Calculated properties

DFT (r2SCAN) run on rhombohedral lanthanum gallium oxide (R-3c, #167) finished: ν of the strongest IR band = 312 cm⁻¹, intensity of the strongest IR band = 2037 km/mol, total IR intensity = 4425 km/mol, highest polar longitudinal optical phonon frequency = 661 cm⁻¹
DFT (r2SCAN) run on CdBeO2 (Pna21, #33) finished: ν of the strongest IR band = 715 cm⁻¹, intensity of the strongest IR band = 584 km/mol, total IR intensity = 2913 km/mol, highest polar longitudinal optical phonon frequency = 863 cm⁻¹